DFT results

At the DFT-PBEsol level, Sn3MnSr in Pm-3m (remark: not the ground state) shows a unit cell volume of 130.0 Å³ and a number of atoms in the cell of 5.
According to DFT (r2SCAN), BaPdSn in P21/c has a unit cell volume of 351.4 Å³ and a number of formula units Z of 4.
At the DFT-PBEsol level, Al2GaInCu4S8 in Amm2 shows a unit cell volume of 599.9 Å³ and a number of formula units Z of 2.
At the DFT (r2SCAN) level, Bi2SnZn in I-42d shows a unit cell volume of 555.2 Å³ and a number of formula units Z of 4.
At the r²SCAN+rVV10 level, Np2O5Cl4 in P-1 shows a unit cell volume (11 atoms) of 241.4 Å³.
At the rVV10 level, SnHf2Te6 in C2/m shows a unit cell volume (18 atoms) of 593.9 Å³.
At the PET-OMat-S (machine-learned potential) level, AlCo4Si3 in Im-3m shows a unit cell volume of 175.1 Å³ and a number of formula units Z of 2.
According to EAM (force field), Cu3PtCo3 in Imm2 has a unit cell volume (14 atoms) of 163.5 Å³ and a volume per atom of 11.68 Å³.